Simulation summary

Calculations on rock-salt zinc(II) oxide with DFT-r2SCAN yield a cell volume V (Z = 4) of 77.68 Å³ and a volume per atom of 9.710 Å³. Calculations on V₉Te₂Se₆ [P1, No. 1] with DFT-PBEsol yield a cell volume V (Z = 1) of 287.2 Å³. With DFT-r2SCAN, we obtain for Ag16Ga8Al8OSe31 [P1] a cell volume V (Z = 1) of 1554 Å³ and a volume per atom of 24.28 Å³. Calculations on Au₂Pd₃Sn₂ [C2/m, No. 12] with MACE-MPA-0 (machine-learned potential) (remark: doubtful: it relaxed to a cell whose proportions differ from the given one's by over 8%) yield a cell volume V of 254.4 Å³, a number of formula units Z of 2 and a volume per atom of 18.17 Å³. Calculations on ordered Sn₀.₂₅Si₀.₇₅ [P4̄m2, No. 115] with GFN1-xTB (tight binding) yield a cell volume V (8 atoms) of 194.5 Å³ and a volume per atom of 24.31 Å³. With rMS-RPBEl, we obtain for KCa₂InBr₆ [R3, No. 146] a cell volume V (hexagonal axes) of 1151 Å³, a number of atoms in the cell of 30 and a volume per atom of 38.38 Å³. Calculations on FeIrCdPb [P4mm, No. 99] with SevenNet-l3i5 (machine-learned potential) yield a cell volume V of 71.48 Å³, a number of formula units Z of 1 and a volume per atom of 17.87 Å³. Calculations on KCo(C₂H₈N₂)(CO₃)₂·H₂O [P2/c, No. 13] with r2SCAN+U+rVV10 yield a cell volume V (50 atoms) of 476.5 Å³. With TPSS, we obtain for cubic cadmium(II) sulfide [F4̄3m, No. 216] a cell volume V of 209.3 Å³ and a number of atoms in the cell of 8. With SevenNet-l3i5 (machine-learned potential), we obtain for BaPrAlO₄ [I4mm, No. 107] (remark: doubtful: it relaxed to a cell whose proportions differ from the given one's by over 8%) a cell volume V (14 atoms) of 196.8 Å³. Calculations on Gd2ZnMnO6 [P21/c] with DFT-PBE yield a cell volume V of 230.8 Å³, a number of atoms in the cell of 20 and a volume per atom of 11.54 Å³. With DFT-PBE, we obtain for hcp rhenium a cell volume V of 29.93 Å³ and a number of atoms in the cell of 2. Calculations on Mo₂Ni₄Al₃Ga₃ [I4/mmm, No. 139] with r2SCAN+rVV10 yield a cell volume V of 306.8 Å³ and a number of formula units Z of 2. Calculations on Al2PAs [P-4m2] with DFT (LDA) yield a cell volume V (4 atoms) of 84.51 Å³ and a volume per atom of 21.13 Å³. Calculations on Ag₃SO₄ [Fm3̄m, No. 225] with DFT-r2SCAN yield a cell volume V of 881.3 Å³ and a number of formula units Z of 8. Calculations on MnFe₂Ga₃ [Cmmm, No. 65] with DFT-r2SCAN yield a cell volume V (Z = 2) of 158.7 Å³ and a volume per atom of 13.23 Å³. Calculations on Hf₂Zr₃TiN₆ [P6̄2m, No. 189] with SevenNet-l3i5 (machine-learned potential) yield a cell volume V (12 atoms) of 140.0 Å³ and a volume per atom of 11.67 Å³. Calculations on CoPdCu4Zn6 [I4/mmm] with HISS yield a cell volume V (24 atoms) of 308.8 Å³ and a volume per atom of 12.87 Å³. With DFT-PBEsol, we obtain for BaAgI₃ [C2/m, No. 12] a cell volume V of 780.6 Å³, a number of atoms in the cell of 20 and a volume per atom of 39.03 Å³. With DFT-r2SCAN, we obtain for ZnSbAs [P4₁2₁2, No. 92] a cell volume V (24 atoms) of 647.0 Å³. With DFT (LDA), we obtain for LiMg₂Sn [Cm, No. 8] a cell volume V of 164.9 Å³ and a number of atoms in the cell of 8. With DFT-HSE06, we obtain for Sr2La2O5 [Cmce] a cell volume V of 571.3 Å³ and a number of formula units Z of 4. Calculations on Mg2PtCu [P4/mmm] with r2SCAN+SOC yield a cell volume V (4 atoms) of 61.27 Å³ and a volume per atom of 15.32 Å³. With DFT-PBEsol, we obtain for Au4Ag3 [Immm] a cell volume V of 235.4 Å³ and a number of atoms in the cell of 14.